When C9H7N3 in P-1 is calculated with r²SCAN+rVV10, the electron mass (at 7° from c) is 1.0 m_e, the electron mass (at 14° from a) is 3.8 m_e and the electron mass (at 16° from the normal to the ac plane) is 5.3 m_e.

We ran DFT (r2SCAN) on LaAsO3 in P21/m and found that its depth of the self-trapped hole's level is 1.38 eV and its hole self-trapping energy is 0.40 eV.